DFT results

compound	symmetry	system	theory	remark	result
Cs2SiH6	Fm-3m	-2% uniaxial strain parallel to [001]	PBEsol	-	volume 16 Å3/atom
Y6P3TeS2	C2/m	-	r2SCAN	-	R at λ = 450 nm 25 %; R at λ = 550 nm 18 %; R at λ = 633 nm 9 %; R at λ = 650 nm 9 %
SbSeCl	R-3m	sheet, 5 layers thick	HSE12+SOC	doubtful	surface IP 6.9 eV
anti-bixbyite Mg3P2	-	Mg-site Sc	r2SCAN with HSE06 band edges	further charges may be stable	ZPL (h⁺ capture at q = 0) 2.05 eV; Franck–Condon relaxation energy on hole trapping by the 0 charge state 0.17 eV; peak photon energy emitted if hole capture by the 0 charge state is radiative 1.89 eV; full width at half maximum of the emission band at 300 K for hole capture at charge 0 0.22 eV